Computed values

Compound; Space group; Theory; Result
monoclinic Pr2SiO4Te; -; r²SCAN; "minimum Si–O interatomic distance 1.61 angstrom; minimum Pr–O interatomic distance 2.41 angstrom; minimum Pr–Te interatomic distance 3.21 angstrom"
Pd15Bi4Sb; P4/mmm; r²SCAN; "shortest Pd–Pd distance 2.81 angstrom; minimum Pd–Sb interatomic distance 2.81 angstrom; minimum Pd–Bi interatomic distance 2.89 angstrom"
CsCdPbAs2; C2/m; r²SCAN+rVV10; "shortest As–As distance 2.40 angstrom; minimum Cd–As interatomic distance 2.65 angstrom; minimum Pb–As interatomic distance 2.80 angstrom; minimum Cs–As interatomic distance 3.62 angstrom"
RbAgSbCl6; P312; r²SCAN+rVV10; "minimum Sb–Cl interatomic distance 2.53 angstrom; minimum Ag–Cl interatomic distance 2.73 angstrom; minimum Rb–Cl interatomic distance 3.23 angstrom"
TlNpO(PO4); C2/c; r²SCAN+U; "minimum P–O interatomic distance 1.54 angstrom; minimum Np–O interatomic distance 2.10 angstrom; minimum Tl–O interatomic distance 2.58 angstrom"
B82 Ni2In; -; r²SCAN; "minimum Ni–In interatomic distance 2.46 angstrom; shortest Ni–Ni distance 2.59 angstrom"
low-temperature rhombohedral GaMo4S8; -; r²SCAN; "minimum Ga–S interatomic distance 2.29 angstrom; minimum Mo–S interatomic distance 2.33 angstrom"
MnNi6Ir; P4/mmm; r²SCAN; "shortest Ni–Ni distance 2.51 angstrom; minimum Mn–Ni interatomic distance 2.52 angstrom; minimum Ni–Ir interatomic distance 2.52 angstrom"
Ba4Ag2Mn2O2(AsO3)(AsO4)3; P1; r²SCAN+U; "minimum As–O interatomic distance 1.68 angstrom; minimum Mn–O interatomic distance 1.87 angstrom; minimum Ag–O interatomic distance 2.12 angstrom; minimum Ba–O interatomic distance 2.61 angstrom"
orthorhombic perovskite NdRhO3; -; r²SCAN; "minimum Rh–O interatomic distance 2.04 angstrom; minimum Nd–O interatomic distance 2.32 angstrom"
LiInTe2 (lithium indium ditelluride); Pna21; r²SCAN+rVV10; "minimum Li–Te interatomic distance 2.73 angstrom; minimum In–Te interatomic distance 2.79 angstrom"
RbTl3Ce2Se6; C2/m; r²SCAN+rVV10; "minimum Ce–Se interatomic distance 2.68 angstrom; minimum Tl–Se interatomic distance 3.09 angstrom; minimum Rb–Se interatomic distance 3.29 angstrom"
NiAs2O4; P42/mbc; r²SCAN+U; "minimum As–O interatomic distance 1.73 angstrom; minimum Ni–O interatomic distance 2.02 angstrom"
Sb3Te2S2; C2/m; r²SCAN+rVV10; "minimum Sb–S interatomic distance 2.69 angstrom; minimum Sb–Te interatomic distance 3.02 angstrom"
Cu2Mn2O7; Fdd2; r²SCAN+U; "minimum Mn–O interatomic distance 1.65 angstrom; minimum Cu–O interatomic distance 1.88 angstrom"
Rb2NpF7; C2/c; r²SCAN; "minimum Np–F interatomic distance 2.13 angstrom; minimum Rb–F interatomic distance 2.79 angstrom"
CuP2 (copper diphosphide); C2/c; r²SCAN; "shortest P–P distance 2.20 angstrom; minimum Cu–P interatomic distance 2.33 angstrom"
CsNbV2O8; P21/m; r²SCAN; "minimum V–O interatomic distance 1.60 angstrom; minimum Nb–O interatomic distance 1.92 angstrom; minimum Cs–O interatomic distance 3.03 angstrom"
PdAu3Al; C2/m; r²SCAN; "minimum Pd–Al interatomic distance 2.54 angstrom; minimum Au–Al interatomic distance 2.66 angstrom"
MgTi4Ni5; P4/mmm; r²SCAN; "minimum Ti–Ni interatomic distance 2.47 angstrom; minimum Mg–Ni interatomic distance 2.78 angstrom"
InCrBr4; Cccm; r²SCAN+U+rVV10; "minimum Cr–Br interatomic distance 2.57 angstrom; minimum In–Br interatomic distance 2.84 angstrom"
Pd5Pt6Ga; Immm; r²SCAN; "minimum Pd–Pt interatomic distance 2.72 angstrom; minimum Pt–Ga interatomic distance 2.73 angstrom; shortest Pd–Pd distance 2.75 angstrom"
BaBiAtO6; P312; r²SCAN; "minimum Bi–O interatomic distance 2.12 angstrom; minimum At–O interatomic distance 2.17 angstrom; minimum Ba–O interatomic distance 2.75 angstrom"
NaSrNpCl6; P-31c; r²SCAN+U; "minimum Np–Cl interatomic distance 2.76 angstrom; minimum Sr–Cl interatomic distance 2.89 angstrom; minimum Na–Cl interatomic distance 2.90 angstrom"
Sc7InS5; Cmcm; r²SCAN; "minimum Sc–S interatomic distance 2.53 angstrom; minimum Sc–In interatomic distance 2.95 angstrom"
Ti3NbSn2; Cmmm; r²SCAN; "minimum Ti–Sn interatomic distance 2.81 angstrom; minimum Ti–Nb interatomic distance 2.88 angstrom"
Ba2CoMoO6; Fm-3m; r²SCAN+U; "minimum Mo–O interatomic distance 1.93 angstrom; minimum Co–O interatomic distance 2.13 angstrom; minimum Ba–O interatomic distance 2.87 angstrom"
Na4Np3PuTe8; R-3m; r²SCAN+rVV10; "minimum Pu–Te interatomic distance 3.15 angstrom; minimum Np–Te interatomic distance 3.16 angstrom; minimum Na–Te interatomic distance 3.23 angstrom"
ZrTiAgAu; P4mm; r²SCAN; "minimum Ti–Ag interatomic distance 2.81 angstrom; minimum Zr–Au interatomic distance 2.87 angstrom"
Ca2Sn3O8; C2/m; r²SCAN; "minimum Sn–O interatomic distance 2.04 angstrom; minimum Ca–O interatomic distance 2.31 angstrom"
KTl2TiCl6; P-1; r²SCAN+U+rVV10; "minimum Ti–Cl interatomic distance 2.41 angstrom; minimum K–Cl interatomic distance 3.01 angstrom; minimum Tl–Cl interatomic distance 3.17 angstrom"
AgAu2PS4; I222; r²SCAN+rVV10; "minimum P–S interatomic distance 2.08 angstrom; minimum Au–S interatomic distance 2.33 angstrom; minimum Ag–S interatomic distance 2.61 angstrom"